Computed values

Compound; Symmetry; System; Functional; Remark; Result
Ni3O12SrTi4; Im-3; -; r2SCAN+U; -; position of the highest-frequency peak in the oxygen NQR spectrum 0.426 MHz
BiCTi3; Cmcm; -; r2SCAN+rVV10; -; cell volume per atom 16.0 A^3/atom
F8Mg2NaV; Cmmm; -; r2SCAN with spin–orbit coupling; -; spin part of the magnetisation 0.17 T
AgIrO3(100) surface; Pn-3; -; r2SCAN meta-GGA; -; "O adsorption energy (r2SCAN) 0.82 eV; energy of adsorption of OOH (r²SCAN meta-GGA) 2.44 eV; r2SCAN adsorption energy of O relative to that of OOH -1.62 eV"
AuLa4Te3; Cmmm; -; r2SCAN+rVV10; -; "shear modulus μ 25.6 GPa; Young modulus 67.0 GPa; lateral contraction ratio ν 0.31; crystal density 7.15 g/cm3; K 58.9 GPa; universal elastic anisotropy (AU) 2.1"
Ga2Sc2Zn15; R-3m; -; r2SCAN meta-GGA; -; "ε1 at 633 nm 3.4; imaginary permittivity ε″ at 633 nm 32"
Al8Ca3Pt3; C2/m; -; r2SCAN meta-GGA; -; "bare intraband plasma frequency ħω_p 3.61 eV; minimum Drude plasma frequency over polarization directions 2.31 eV; lowest bulk plasmon energy 14.79 eV; −ε′/ε″ (633 nm) 0.17; solar absorptance of an opaque sample 39 %; luminous transmittance of a 10 nm thick film 23 %"
Pd5Pt2Ti5; C2/m; -; r2SCAN meta-GGA; -; "λ_dip (reflectance) 560 nm; R at the reflectance dip 52 %"
BaAu2SnTe4; I222; -; r2SCAN+rVV10; -; bulk modulus B 26 GPa
CoIr2Mg2Ni; Cmcm; neutral magnesium vacancy; r2SCAN meta-GGA; -; ΔM_tot per vacancy 0.31 μB
Ir2Sc7Te2; Imm2; -; r2SCAN meta-GGA; -; "CIE L* 69; CIELAB a* 4; CIELAB yellow-blue coordinate b* 2; colour coordinate C* (CIELAB) 5"
Cl3F; Cmc21; at 6 GPa; HSE06+D3; without LO-TO splitting; highest-frequency Γ mode without LO–TO splitting 616 cm-1